Calculated properties

IrPtSe₄ in P2/m, No. 10 | r2SCAN+rVV10 | unit cell volume 120.7 Å³ | number of formula units Z 1 | volume per atom 20.11 Å³
Lu₃O₇Sb in Cmcm, No. 63 | r2SCANh | unit-cell volume (44 atoms) 552.2 Å³ | volume per atom 12.55 Å³
Ge₂HfSc₂ in P4/mbm, No. 127 | DFT-r2SCAN | cell volume (10 atoms) 196.9 Å³
CsOs₁₆Sb₂Si₁₄ in Pmn2₁, No. 31 | DFT-r2SCAN | volume of the unit cell (66 atoms) 1072 Å³